1. Gd2InLa (P4/mmm): GGA-PBEsol (remark: not the ground state) volume of the conventional unit cell 116.9 Å³, number of formula units Z 1
2. cubic CTi2: GGA-PBEsol cell volume V 624.8 Å³, number of formula units Z 16, volume per atom 13.02 Å³
3. Ge7Si3 (R3m): GGA-PBE volume of the conventional unit cell (hexagonal axes, 30 atoms) 679.7 Å³
4. CNNbTa (P4/mmm): PET-MAD-S 1.6 (machine-learned potential) volume of the unit cell (Z = 1) 44.00 Å³, volume per atom 11.00 Å³
5. BeMg3Se4 (R3m): CAM-B3LYP+SOC volume of the unit cell (hexagonal axes) 574.0 Å³, number of formula units Z 3
6. Cu3Sn (P63/mmc): PET-OMAD-S (machine-learned potential) unit cell volume 110.6 Å³, number of formula units Z 2
7. C40 VSi2 (P6422): GGA-PBEsol conventional cell volume (Z = 3) 112.1 Å³
8. KNaO3V (C2/c): PBE+U volume of the conventional unit cell (24 atoms) 350.4 Å³, volume per atom 14.60 Å³
9. Ag4In (I4/m): r²SCAN volume of the unit cell 181.6 Å³, number of atoms in the cell 10
10. ordered WSe0.5S1.5 (Cmce): r²SCAN+rVV10 volume of the unit cell 901.4 Å³, number of atoms in the cell 48
11. Ba2Cl2CuO2 (I4/mmm): r²SCAN volume of the conventional unit cell 279.4 Å³, number of atoms in the cell 14, volume per atom 19.96 Å³
12. Ga2BAs2Sb (I-4m2): PET-OMAD-S (machine-learned potential) volume of the unit cell (12 atoms) 252.0 Å³
13. orthorhombic B2Ru: PET-MAD-S 1.6 (machine-learned potential) volume of the conventional unit cell (6 atoms) 53.74 Å³, volume per atom 8.956 Å³
14. Ce5P6Pu (C2/m): r²SCAN volume of the unit cell 616.3 Å³, number of formula units Z 2, volume per atom 25.68 Å³
15. Cl3CsIn (I4/m): GGA-PBEsol unit-cell volume 3111 Å³, number of atoms in the cell 100
16. Sc2AgAuAl2 (P3): PET-OMAD-S (machine-learned potential) unit-cell volume 326.5 Å³, number of atoms in the cell 18, volume per atom 18.14 Å³
17. 3R-MoS2: PET-OMat-S+D3(BJ) (machine-learned potential) cell volume V (hexagonal axes) 157.1 Å³, number of formula units Z 3
18. 3R-AgNiO2 (R-3m): GGA-PBEsol volume of the unit cell (hexagonal axes) 133.2 Å³, number of formula units Z 3, volume per atom 11.10 Å³
19. AuInNi2 (F222): HSE06 unit cell volume 231.7 Å³, number of atoms in the cell 16
20. BrCs2I5Sn (I4mm): GGA-PBEsol conventional cell volume (18 atoms) 754.8 Å³, volume per atom 41.93 Å³
21. Pb2CdSeTe2 (Imm2): GGA-PBEsol unit cell volume (12 atoms) 354.2 Å³, volume per atom 29.52 Å³
22. NaMo2O4 (P-1): r²SCAN+rVV10 unit cell volume (14 atoms) 165.8 Å³
23. GaPd (Pm-3m): WC unit-cell volume (2 atoms) 29.02 Å³
24. CdGe2Na2S6 (Cc): BEEF-vdW conventional cell volume 1116 Å³, number of atoms in the cell 44
25. BaCaCdZn (F-43m): r²SCAN+rVV10 unit cell volume (16 atoms) 492.0 Å³
26. CrLi2O3 (Fddd): r²SCAN+U unit-cell volume 800.6 Å³, number of formula units Z 16
27. Cu7Si (Fm-3m): r²SCAN+rVV10 volume of the conventional unit cell (32 atoms) 364.0 Å³
28. Cd4Ni (Im-3m): PET-OMat-S (machine-learned potential) unit cell volume 228.5 Å³, number of formula units Z 2, volume per atom 22.85 Å³
29. Au4In5Mg3 (P-43m): r²SCAN+rVV10 unit cell volume 267.8 Å³, number of atoms in the cell 12, volume per atom 22.32 Å³
30. AlNb2W (P4/mmm): r²SCAN+SOC cell volume (4 atoms) 67.57 Å³
31. δ′-NTi2: GGA-PBEsol unit cell volume 148.0 Å³, number of atoms in the cell 12
32. InSi3Sr4 (Pmm2): GGA-PBEsol unit cell volume 231.5 Å³, number of formula units Z 1